Calculations on a Sn$_{2}$RhZnSr(100) slab (P4/nmm) (9.1 Å slab) with PBEsol yield a surface energy of 0.93 J/m2.
With r²SCAN+rVV10, we obtain for FeBaP (P4/nmm) (remark: metallic, and in good metals electrons carry most of the heat) a bulk over shear modulus of 1.94, a longitudinal sound speed of 3.34 km/s, a transverse sound speed of 1.85 km/s, a mean sound speed of 2.06 km/s, a Debye temperature of 208 K and a minimum lattice thermal conductivity of 0.45 W/(m K).
With r²SCAN+rVV10, we obtain for the calcite-type MgCO$_{3}$ (10−14)–La (111) interface (remark: this method failed its lab check) a work of separation of 0.64 J/m², a work of adhesion (at most twice the metal's surface energy) of 0.64 J/m² and a contact angle of 104 degrees.
With r²SCAN, we obtain for AlLi$_{3}$Cs$_{2}$O$_{4}$ (Ibam) a hole mass (along b) of 2.3 m_e, a hole mass (along a) of 5.3 m_e and a hole mass (along c) of 28 m_e.
Calculations on HfF4 (C2/c) with r²SCAN yield an electron mass (along b) of 1.1 m_e, an electron mass (at 17° from c) of 1.2 m_e and an electron mass (at 17° from the normal to the bc plane) of 1.5 m_e.
With LDA, we obtain for Sc$_{6}$SiGeS$_{4}$ (Pmmm) ((1,1) superlattice) (remark: doubtful: it includes the strain energy of another functional's geometry) an energy of formation of -1.70 eV/atom.
Calculations on V$_{2}$ThSi$_{2}$C (P4/mmm) with r²SCAN yield a mean Bader basin volume (Th) of 20.6 Å³, a mean Bader basin volume (V) of 10.0 Å³, a mean Bader basin volume (Si) of 19.2 Å³ and a mean Bader basin volume (C) of 11.9 Å³.
With r²SCAN, we obtain for Y2Pt2BiSb (Pm) a mean Bader charge (Y) of 1.76 e, a mean Bader charge (Pt) of -1.52 e, a mean Bader charge (Bi) of -0.25 e and a mean Bader charge (Sb) of -0.23 e.
Calculations on the Hg$_{x}$Mg$_{1-x}$Se (x = 0.25)/Zn$_{x}$Cd$_{1-x}$S (x = 0.0625) interface, (001) orientation, at the in-plane lattice constant of InP with HSE06 with spin–orbit coupling yield an electron barrier from the first layer into the second of -0.280 eV, a hole barrier from the first layer into the second of 0.219 eV, a calculated first layer's gap of 2.165 eV and a calculated second layer's gap of 2.104 eV.
With r²SCAN, we obtain for LT-PtTiGe (+2% uniaxial strain parallel to [111]) a volume of 17.7 Å³/atom.
With r²SCAN+U, we obtain for V$_{3}$AlO$_{6}$ (C2) a bulk modulus of 155 GPa.
Calculations on the (011) surface of Ba2ZrF8 (Pnma) with r²SCAN+rVV10 yield a surface energy of 0.63 J/m2.
With PBEsol, we obtain for L12 SnNi$_{3}$ a lowest optical phonon at the zone centre (negative if imaginary) of 147.3 cm⁻¹.
With r²SCAN, we obtain for RhCdF$_{6}$ (R-3) a largest spin moment on one atom of 0.741 μB.
With r²SCAN, we obtain for CuPd$_{3}$Cr (C2/c) a states at the Fermi level of 0.73 per eV per atom.
With r²SCAN+U, we obtain for NiCaF$_{4}$ (C2/c) an elastic constant (C46) of 6.3 GPa.
Calculations on W$_{3}$Ti$_{5}$C$_{2}$N$_{2}$ (C2) with PBEsol yield an energy of formation of -0.78 eV/atom.
Calculations on Ba$_{2}$NF (R-3m) with r²SCAN with spin–orbit coupling (remark: The undoped crystal's own electrons and holes change the coefficient by 10 μV/K or more up to 10¹⁹ per cm³ at 900 K, and the second set's often at heavier doping and lower temperature too. Those values, of which some even have their sign reversed, hang on the gap, and on giving electrons and holes the same relaxation time. r2SCAN usually makes a gap too narrow. HSE06 gives these bands a gap of 1.89 eV) yield a undoped Seebeck coefficient (a, 900 K) of -572 μV/K and a undoped Seebeck coefficient (c, 900 K) of -708 μV/K.
Calculations on Al$_{3}$Au$_{2}$Si$_{5}$ (C2/c) with r²SCAN yield a net moment of 0.00 μB/atom.
Calculations on mullite-type Al$_{2}$Ga$_{2}$Bi$_{2}$O$_{9}$ with r²SCAN yield a rms displacement at 298 K (Bi, a) of 0.071 Å, a rms displacement at 298 K (Bi, b) of 0.066 Å, a rms displacement at 298 K (Bi, c) of 0.084 Å, a rms displacement at 298 K (Ga, a) of 0.072 Å, a rms displacement at 298 K (Ga, b) of 0.069 Å and a rms displacement at 298 K (Ga, c) of 0.057 Å.
Calculations on the (111) surface of vacancy-ordered double perovskite Cs2TeCl6 (Fm-3m) (18.1 Å film) with PBE0@PBE yield a calculated smallest direct gap of 4.272 eV.
Calculations on InVHfC (P-6m2) with r²SCAN yield a resistivity times mean free path along worst axis of 137 ×10⁻¹⁶ Ω m².
Calculations on ZnPt$_{2}$Sr$_{2}$ (Immm) with r²SCAN yield a colour CIELAB (L*) of 70, a colour CIELAB (a*) of -3, a colour CIELAB (b*) of 0.00 and a colour CIELAB (C*) of 3.
With HSE06, we obtain for ordered AgTe$_{0.5}$S$_{0.5}$ (Cmc2$_{1}$) a lowest optical phonon at the zone centre (negative if imaginary) of 21.84 cm⁻¹.